orthorhombic POI3 (space group No. 31)
functional: HSE06+D3
remark: doubtful: the cell may not be fully relaxed
minimum distance from I to its nearest neighbors: 2.412 Å
maximum first-shell I–neighbour separation r_max: 2.912 Å